{"formula": "LaMg2GaO5", "sg": "P21/c, #14", "xc": "DFT-r2SCAN", "magnetic moment [μB/formula unit]": 0.00}
{"formula": "Eu4PtPd", "sg": "C2/m, #12", "xc": "DFT-PBEsol", "remark": "another spin order may be lower", "magnetic moment [μB/formula unit]": 28.11}
{"formula": "Nb3N2", "sg": "P-31m", "xc": "DFT-r2SCAN", "magnetic moment [μB/formula unit]": 0.00}
{"formula": "Ru2P2S", "sg": "Cmc21, #36", "xc": "r²SCAN+rVV10", "magnetic moment [μB/formula unit]": 0.00}
{"formula": "TmAu2", "sg": "I4/mmm, #139", "xc": "DFT-r2SCAN", "remark": "4f moments left out", "magnetic moment [μB/formula unit]": 0.00}
{"formula": "Cs2MnO2", "sg": "I4/mmm, #139", "xc": "r²SCAN+rVV10", "magnetic moment [μB/formula unit]": 0.00}
{"formula": "PbTaSe2", "sg": "P-6m2, #187", "xc": "OFR2", "magnetic moment [μB/formula unit]": 0.00}
{"formula": "Hf24N23", "sg": "P31m, #157", "xc": "DFT-r2SCAN", "magnetic moment [μB/formula unit]": 0.00}